First-principles data

## AgMg2WO6 (P1)
r2SCAN meta-GGA results
shear modulus: 54.5 GPa
Young's modulus: 144 GPa
Poisson ratio: 0.32
density: 6.37 g/cm³
hydrostatic bulk modulus: 128 GPa
universal anisotropy index: 0.73

## RbTlUBr6 (P-31c)
HSE06 hybrid DFT results
sizes of the largest moments within atomic spheres (U): 1.95 μB

## YAuZn2Al (Imm2)
r2SCAN meta-GGA results
energy of formation: -0.55 eV/atom

## LaInAs (P4/nmm)
r²SCAN+rVV10 results
colour CIELAB (L*): 64
colour CIELAB (a*): -2
colour CIELAB (b*): -3
colour CIELAB (C*): 4